Simulation summary

According to DFT (r2SCAN), YMn3Al9 (C2/m) has an elastic constant (C46) of -7.8 GPa. At the r2SCAN+U+rVV10 level, FeSn2(BO3)2 (C2/m) shows an elastic constant (C11) of 80.1 GPa, an elastic constant (C12) of 37.3 GPa, an elastic constant (C13) of 24.4 GPa, an elastic constant (C22) of 108 GPa, an elastic constant (C23) of 9.8 GPa and an elastic constant (C33) of 41.6 GPa. According to r2SCAN+rVV10, CuGaI4 (I-4) has an elastic constant (C16) of -0.3 GPa. At the DFT (r2SCAN) level, Ba2Ge (Pnma) shows an elastic constant (C11) of 32.9 GPa, an elastic constant (C12) of 14.6 GPa, an elastic constant (C13) of 18.3 GPa, an elastic constant (C22) of 41.1 GPa, an elastic constant (C23) of 16.2 GPa and an elastic constant (C33) of 42.6 GPa.